{"compound": "Pb2PdCl6", "space_group": "P21/c", "method": "HSE06+D3", "theoretical smallest valence-to-conduction band separation at the same k-point [eV]": 3.10, "ρ [g/cm³]": 5.43, "energy above the lowest-energy combination of other phases [meV per atom]": 2}
{"compound": "Ba2MgF6", "space_group": "I4/m", "method": "r2SCAN0", "theoretical smallest valence-to-conduction band separation at the same k-point [eV]": 9.96, "ρ [g/cm³]": 5.11, "energy above the lowest-energy combination of other phases [meV per atom]": 64}
{"compound": "AlBS3", "space_group": "Cc", "method": "HSE06 hybrid DFT", "theoretical smallest valence-to-conduction band separation at the same k-point [eV]": 3.24}
{"compound": "calcium iodide (CaI2)", "space_group": "Fd-3m", "method": "r2SCAN+rVV10", "theoretical smallest valence-to-conduction band separation at the same k-point [eV]": 3.97}
{"compound": "RuP6S2", "space_group": "C2/m", "method": "HSE06 hybrid DFT", "theoretical smallest valence-to-conduction band separation at the same k-point [eV]": 0.41}
{"compound": "lithium hydroxide (LiOH)", "space_group": "P4/nmm", "method": "HSE06 hybrid DFT", "theoretical smallest valence-to-conduction band separation at the same k-point [eV]": 6.15}
{"compound": "CsAc2CuSe6", "space_group": "C2/m", "method": "HSE06 hybrid DFT", "theoretical smallest valence-to-conduction band separation at the same k-point [eV]": 1.63}
{"compound": "Ag2BiTaO6", "space_group": "R-3", "method": "HSE06 hybrid DFT", "theoretical smallest valence-to-conduction band separation at the same k-point [eV]": 1.64}
{"compound": "Cu2B2S3", "space_group": "Cmcm", "method": "HSE06 hybrid DFT", "theoretical smallest valence-to-conduction band separation at the same k-point [eV]": 1.94}
{"compound": "iodic acid (HIO3)", "space_group": "P212121", "method": "HSE06+D3", "theoretical smallest valence-to-conduction band separation at the same k-point [eV]": 4.76, "ρ [g/cm³]": 4.64, "experimental value": "density 4.63 g/cm³ (α)"}
{"compound": "Ra2BaWO6", "space_group": "C2/m", "method": "HSE06 hybrid DFT", "theoretical smallest valence-to-conduction band separation at the same k-point [eV]": 4.25}
{"compound": "Ge2H3ICl2", "space_group": "P1", "method": "HSE06 hybrid DFT", "theoretical smallest valence-to-conduction band separation at the same k-point [eV]": 4.15}
{"compound": "CsCu2O(OH)", "space_group": "Cm", "method": "HSE06 hybrid DFT", "theoretical smallest valence-to-conduction band separation at the same k-point [eV]": 2.59}
{"compound": "BiScS3", "space_group": "Pnma", "method": "HSE06 hybrid DFT", "theoretical smallest valence-to-conduction band separation at the same k-point [eV]": 2.68}
{"compound": "BaGa12O19", "space_group": "P63mc", "method": "HSE06 hybrid DFT", "theoretical smallest valence-to-conduction band separation at the same k-point [eV]": 4.11}
{"compound": "antifluorite Na2Se", "space_group": "Fm-3m", "method": "HSE06 hybrid DFT", "theoretical smallest valence-to-conduction band separation at the same k-point [eV]": 2.98, "ρ [g/cm³]": 2.65, "energy above the lowest-energy combination of other phases [meV per atom]": -243, "experimental value": "density 2.58 g/cm³ (CaF2 type)"}